Task: estimate the DFT (PBEsol) result for Au$_2$Sc$_3$Mg in P4/mmm.
Answer: density of states within about 0.2 eV of the Fermi level 0.951 states/eV per atom

Task: estimate the DFT (PBEsol) result for CuCo$_2$Nb$_3$ in P$\bar{3}$m1 (+2% [11$\bar{2}$0] uniaxial strain).
Answer: density of states within about 0.2 eV of the Fermi level 0.857 states/eV per atom, energy relative to the unstrained cell 3.544 meV/atom and uniaxial stress, positive in tension 4.004 GPa

Task: estimate the DFT (PBEsol) result for the Ti$_2$TaSiC$_4$ (11$\bar{2}$0) surface in P3m1 (8.2 Å thick).
Answer: density of states within about 0.2 eV of the Fermi level 0.241 states/eV per atom

Q: What does r²SCAN+SOC give for Mn$_2$SrSb$_2$ in P$\bar{3}$m1 (remark: not the ground state)?
A: The density of states within about 0.2 eV of the Fermi level is 0.543 states/eV per atom, the largest spin moment on one atom is 4.044 μB and the largest orbital moment on one atom, in size is 0.022 μB.